MgRh2H6 in I4/mmm by DFT-r2SCAN => net magnetic moment 0.00 μB/formula unit
BiCdO2I in No. 63 by r2SCAN+rVV10 => net magnetic moment 0.00 μB/formula unit
Sc3TaO7 in Cm by DFT-r2SCAN => net magnetic moment 0.00 μB/formula unit
AuTi4N3 in No. 194 by DFT-r2SCAN => net magnetic moment 0.00 μB/formula unit
ZnSe·2H2O in Pmn21 by r2SCAN+D4 => net magnetic moment 0.00 μB/formula unit
CsInSn2Se6 in No. 1 by r2SCAN+rVV10 => net magnetic moment 0.00 μB/formula unit
MnAu5Sb in P4/mmm by DFT-PBEsol (remark: other calculations of this phase find no net moment) => net magnetic moment 4.45 μB/formula unit
Ba3Dy2Ag2O5Te2 in No. 139 by r2SCAN+rVV10 (remark: 4f moments left out) => net magnetic moment 0.00 μB/formula unit
NaMn2VF8 in Cmmm by r2SCAN+U => net magnetic moment 0.00 μB/formula unit
beryllium sulphide in No. 4 by DFT-r2SCAN => net magnetic moment 0.00 μB/formula unit
NiCu3 in No. 221 by DFT-r2SCAN => net magnetic moment 0.00 μB/formula unit
SrCrTcO6 in P312 by DFT-r2SCAN => net magnetic moment 3.00 μB/formula unit